Formula	Symmetry	Theory	Result
KHg₂Np₃Cl₁₂	C2/m	r2SCAN+U	cell volume V (Z = 2) 1671 Å³
Cu₃WO₅	C2/m	r2SCAN+U	volume of the conventional unit cell 463.0 Å³; number of formula units Z 4
GaSiO2(BO3)	P1	DFT (r2SCAN)	cell volume V (80 atoms) 848.0 Å³
InAlO₂	R3̄m	DFT (r2SCAN)	conventional cell volume (hexagonal axes, 12 atoms) 140.5 Å³
ScIn₂AlN₄	Pmm2	DFT (r2SCAN)	unit cell volume 90.42 Å³; number of atoms in the cell 8
MnWB₄	Immm	MACE-MPA-0 (machine-learned potential)	conventional cell volume 97.62 Å³; number of atoms in the cell 12
Sr₂BiH	P4/nmm	r2SCAN+rVV10	cell volume V 222.2 Å³; number of atoms in the cell 8; volume per atom 27.78 Å³
LaB₂O₄Br	P1̄	DFT (PBEsol)	unit cell volume (Z = 2) 221.2 Å³
Zn₂PCl	I4̄2d	hybrid DFT (HSE06)	cell volume V 360.2 Å³; number of formula units Z 4
LiPtH	P4/mmm	vdW-DF-cx	unit cell volume 28.92 Å³; number of atoms in the cell 3
BaCuAgVS4	C2	PET-OMat-S (machine-learned potential)	unit cell volume (Z = 2) 371.1 Å³
Rb₂SeS₃	C2/c	r2SCAN+rVV10	unit cell volume 674.4 Å³; number of formula units Z 4
Pb7Al16CrSe16S16	P2	HSEsol	unit-cell volume (56 atoms) 1334 Å³
Hf3NbPd2	P4mm	DFT (r2SCAN)	cell volume (Z = 1) 113.1 Å³; volume per atom 18.85 Å³
U₁₀Si₉	C2/m	DFT (r2SCAN)	cell volume V 696.9 Å³; number of atoms in the cell 38
Ba₂C₂Cl	C2/c	DFT (PBEsol)	cell volume V 506.0 Å³; number of formula units Z 4